First-principles data

When Y2GeO5 (yttrium oxyorthogermanate) (Pnma) (temperature: 300 K) is calculated with r2SCAN, the phonon frequency below which 50% of the heat is carried is 58 cm⁻¹ and the phonon frequency below which 90% of the heat is carried is 162 cm⁻¹.
We ran r2SCAN on Y4Al2O9 (P21/c) (at 600 K) and found that its phonon frequency below which 50% of the heat is carried is 48 cm⁻¹ and its phonon frequency below which 90% of the heat is carried is 312 cm⁻¹.
When MgPtTeO6 (P-31c) (temperature: 300 K) is calculated with r2SCAN, the phonon frequency below which 50% of the heat is carried is 94 cm⁻¹ and the phonon frequency below which 90% of the heat is carried is 170 cm⁻¹.
We ran r2SCAN on BiIn2IrO8 (Cmmm) (at 600 K) and found that its phonon frequency below which 50% of the heat is carried is 68 cm⁻¹ and its phonon frequency below which 90% of the heat is carried is 193 cm⁻¹.
We ran r2SCAN on Mg2RhIrO6 (R3) (temperature: 600 K) and found that its phonon frequency below which 50% of the heat is carried is 75 cm⁻¹ and its phonon frequency below which 90% of the heat is carried is 155 cm⁻¹.
When α-sodium ferrite (R-3m) (temperature: 300 K) is calculated with r2SCAN+U, the phonon frequency below which 50% of the heat is carried is 121 cm⁻¹ and the phonon frequency below which 90% of the heat is carried is 253 cm⁻¹.
We ran r2SCAN on LaSeF (lanthanum fluoroselenide) (P63/mmc) (temperature: 300 K) and found that its phonon frequency below which 50% of the heat is carried is 78 cm⁻¹ and its phonon frequency below which 90% of the heat is carried is 128 cm⁻¹.
When defect chalcopyrite cadmium aluminum sulfide (I-4) (temperature: 300 K) is calculated with r2SCAN, the phonon frequency below which 50% of the heat is carried is 35 cm⁻¹ and the phonon frequency below which 90% of the heat is carried is 107 cm⁻¹.
We ran r2SCAN on alpha-anhydrous beryllium sulfate (temperature: 600 K) and found that its phonon frequency below which 50% of the heat is carried is 116 cm⁻¹ and its phonon frequency below which 90% of the heat is carried is 267 cm⁻¹.
We ran r2SCAN on La2PdO4 (P4/ncc) (at 600 K) and found that its phonon frequency below which 50% of the heat is carried is 47 cm⁻¹ and its phonon frequency below which 90% of the heat is carried is 131 cm⁻¹.
When Ca4Al6O12S (I-43m) (temperature: 600 K) is calculated with r2SCAN, the phonon frequency below which 90% of the heat is carried is 367 cm⁻¹.
When AsSBr (P21/c) (temperature: 600 K) is calculated with r2SCAN+rVV10, the phonon frequency below which 50% of the heat is carried is 32 cm⁻¹ and the phonon frequency below which 90% of the heat is carried is 94 cm⁻¹.
We ran r2SCAN on Mg2Te3O8 (C2/c) (at 300 K) and found that its phonon frequency below which 50% of the heat is carried is 46 cm⁻¹ and its phonon frequency below which 90% of the heat is carried is 193 cm⁻¹.
When Li2SrGeS4 (I-42m) (temperature: 300 K) is calculated with r2SCAN, the phonon frequency below which 50% of the heat is carried is 62 cm⁻¹ and the phonon frequency below which 90% of the heat is carried is 175 cm⁻¹.
We ran r2SCAN on double perovskite strontium yttrium tantalate (temperature: 600 K) and found that its phonon frequency below which 50% of the heat is carried is 60 cm⁻¹ and its phonon frequency below which 90% of the heat is carried is 234 cm⁻¹.
We ran r2SCAN+U on FeNbO4 (C2/m) (at 300 K) and found that its phonon frequency below which 50% of the heat is carried is 69 cm⁻¹ and its phonon frequency below which 90% of the heat is carried is 258 cm⁻¹.
When BaSr2As4 (Fdd2) (temperature: 600 K) is calculated with r2SCAN+rVV10, the phonon frequency below which 50% of the heat is carried is 32 cm⁻¹ and the phonon frequency below which 90% of the heat is carried is 76 cm⁻¹.
We ran r2SCAN+rVV10 on Cs4USe5 (I4) (at 300 K) and found that its phonon frequency below which 50% of the heat is carried is 19 cm⁻¹ and its phonon frequency below which 90% of the heat is carried is 53 cm⁻¹.
When Ca3SeO6 (R-3) (at 300 K) is calculated with r2SCAN, the phonon frequency below which 50% of the heat is carried is 72 cm⁻¹ and the phonon frequency below which 90% of the heat is carried is 156 cm⁻¹.
When Na4Al3Ge3O12I sodalite (temperature: 600 K) is calculated with r2SCAN, the phonon frequency below which 50% of the heat is carried is 36 cm⁻¹ and the phonon frequency below which 90% of the heat is carried is 137 cm⁻¹.
We ran r2SCAN+rVV10 on PbSnTe2 (R-3m) (temperature: 300 K) and found that its phonon frequency below which 50% of the heat is carried is 41 cm⁻¹ and its phonon frequency below which 90% of the heat is carried is 93 cm⁻¹.
When LiScF4 (lithium scandium tetrafluoride) (I41/a) (temperature: 600 K) is calculated with r2SCAN, the phonon frequency below which 50% of the heat is carried is 81 cm⁻¹ and the phonon frequency below which 90% of the heat is carried is 355 cm⁻¹.
We ran r2SCAN+rVV10 on Cu2MoSe4 (P-42m) (temperature: 600 K) and found that its phonon frequency below which 50% of the heat is carried is 41 cm⁻¹ and its phonon frequency below which 90% of the heat is carried is 90 cm⁻¹.
We ran r2SCAN+U on SrNiTeO6 (P312) (temperature: 300 K) and found that its phonon frequency below which 50% of the heat is carried is 79 cm⁻¹ and its phonon frequency below which 90% of the heat is carried is 202 cm⁻¹.
We ran r2SCAN+rVV10 on CuAsO4 (C2/m) (temperature: 300 K) and found that its phonon frequency below which 50% of the heat is carried is 119 cm⁻¹ and its phonon frequency below which 90% of the heat is carried is 286 cm⁻¹.
We ran r2SCAN on La3NiAlS7 (P63) (temperature: 600 K) and found that its phonon frequency below which 50% of the heat is carried is 35 cm⁻¹ and its phonon frequency below which 90% of the heat is carried is 84 cm⁻¹.
We ran r2SCAN on Gd2HfO5 (Pnma) (temperature: 600 K) and found that its phonon frequency below which 50% of the heat is carried is 45 cm⁻¹ and its phonon frequency below which 90% of the heat is carried is 140 cm⁻¹.
When calcium ferrite-type MgAl2O4 (Pnma) (at 300 K) is calculated with r2SCAN, the phonon frequency below which 50% of the heat is carried is 142 cm⁻¹ and the phonon frequency below which 90% of the heat is carried is 384 cm⁻¹.
We ran r2SCAN on SrAlH5 (Pbcm) (temperature: 600 K) and found that its phonon frequency below which 50% of the heat is carried is 63 cm⁻¹ and its phonon frequency below which 90% of the heat is carried is 530 cm⁻¹.
When BaMo2(P2O7)2 (C2/c) (temperature: 300 K) is calculated with r2SCAN+U, the phonon frequency below which 50% of the heat is carried is 60 cm⁻¹ and the phonon frequency below which 90% of the heat is carried is 219 cm⁻¹.
We ran r2SCAN on LiNb3O8 (P21/c) (at 300 K) and found that its phonon frequency below which 50% of the heat is carried is 57 cm⁻¹ and its phonon frequency below which 90% of the heat is carried is 145 cm⁻¹.
We ran r2SCAN on M'-erbium orthotantalate (temperature: 600 K) and found that its phonon frequency below which 50% of the heat is carried is 69 cm⁻¹ and its phonon frequency below which 90% of the heat is carried is 409 cm⁻¹.